DFT results

When La4PdCu3 (Pm) is calculated with r²SCAN, the total magnetic moment per atom is 0.00 μB per atom.
We ran r²SCAN on Ca8Zn2Ga (C2/m) and found that its absolute value of the nuclear quadrupole coupling constant of gallium is 12.3 MHz and its maximum gallium nuclear quadrupole resonance (NQR) frequency is 6.48 MHz.
When Si4GeC3 (P-43m) (-1.6% biaxial strain in the (001) plane) is calculated with PBEsol+D3(BJ)+SOC, the theoretical bandgap energy is 0.00 eV.
We ran r2SCAN with HSE06 band edges on a vacant carbon site in Mg2B24C (P-4n2) (in the growth that favours it most) (remark: further charges may be stable) and found that its E_form at the VBM (q = +2) is 1.35 eV, its E_form at the VBM (q = +1) is 2.33 eV, its E_form at the VBM (q = 0) is 3.23 eV, its E_form at the VBM (q = -1) is 4.29 eV, its E_form at the VBM (q = -2) is 6.77 eV and its E_form at the VBM (q = -3) is 9.17 eV.
We ran HSE on RbKAuBi (Ama2) and found that its volume is 38.4 Å³/atom.
When Sc5CoNi2In2 (P4/mbm) is calculated with r²SCAN, the electric field gradient Vzz at Co is -0.72 ×10²¹ V/m², the asymmetry parameter η of the Co EFG tensor is 0.00, the absolute value of the nuclear quadrupole coupling constant of cobalt is 7.32 MHz, the maximum cobalt nuclear quadrupole resonance (NQR) frequency is 1.57 MHz, the electric field gradient Vzz at Ni is -3.66 ×10²¹ V/m² and the asymmetry parameter η of the Ni EFG tensor is 0.77.
When lanthanum oxytelluride (I4/mmm) is calculated with DD-r2SCANH with spin-orbit coupling, the theoretical bandgap energy is 3.11 eV.
We ran PET-OMat-S (machine-learned potential) on B2AlP2As (I-4m2) and found that its volume is 15.3 Å³/atom.
When Sr4Pt (Cmce) is calculated with r2SCAN+rVV10, the area-normalized exfoliation energy is 49.1 meV/Å², the layer exfoliation energy (ΔE_exf) is 295 meV per atom, the N(EF) of the monolayer is 0.89 per eV per atom, the monolayer WF is 2.62 eV and the layer thickness between outermost atomic planes is 4.83 angstrom.
When MnZr3Se6 (R-3) is calculated with r²SCAN, the volume dependence of the magnetic moment, ∂ln m/∂ln V is 0.43 and the modulus of hydrostatic compression is 51.2 GPa.
When Nb3V3Ir2 (R32) is calculated with r²SCAN, the plasma frequency is 3.91 eV, the rms band velocity at the Fermi level is 4.22 ×10⁵ m/s, the figure of merit ρ0λ is 14.1 ×10⁻¹⁶ Ω m², the plasma frequency along the direction where it is lowest is 3.91 eV, the ωp,max is 3.93 eV and the ρ × λ (best axis) is 14.1 ×10⁻¹⁶ Ω m².
When Mg2Ag2Zn15 (R-3m) is calculated with r²SCAN, the ε″ (interband, 0.5 eV) is 164, the ε″ (interband, 0.75 eV) is 79, the ε″ (interband, 1 eV) is 57, the ε″ (interband, 1.25 eV) is 42, the ε″ (interband, 1.5 eV) is 32 and the ε″ (interband, 2 eV) is 34.
We ran r²SCAN on Sc5MgZn3 (P63/mcm) and found that its plasma frequency is 2.30 eV, its rms band velocity at the Fermi level is 2.05 ×10⁵ m/s, its figure of merit ρ0λ is 20.7 ×10⁻¹⁶ Ω m², its plasma frequency along the direction where it is lowest is 2.14 eV, its ωp,max is 2.58 eV and its ρ × λ (best axis) is 17.2 ×10⁻¹⁶ Ω m².
When conduction-band electrons in disodium tetrafluoroberyllate (P21/c) is calculated with r2SCAN + SOC, the Seebeck coefficient α for a doping density of 1e+18/cm³ at 900 K is -576 μV K⁻¹, the Seebeck coefficient α for a doping density of 1e+19/cm³ at 900 K is -379 μV K⁻¹ and the Seebeck coefficient α for a doping density of 1e+20/cm³ at 900 K is -191 μV K⁻¹.
We ran r²SCAN on Y5Ni3 (P63/mcm) and found that its electron count per formula unit in the interstitial region is 0.21.
We ran r²SCAN on ordered InAs0.5Sb0.5(110) surface (I-42d) (8.9 Å film) and found that its nearest-neighbor distance averaged over all atoms is 2.681 angstrom, its slab thickness between the outermost nuclei is 7.376 angstrom and its shortest interatomic contact is 2.613 angstrom.